DFT results

DFT (r2SCAN) predicts that C6O2F4 (space group P2_1/c, monoclinic) has an electronic permittivity by r2SCAN of 2.93. DFT (r2SCAN) gives SrCO3 (space group P6_3/m, hexagonal) an electronic permittivity by r2SCAN of 2.37.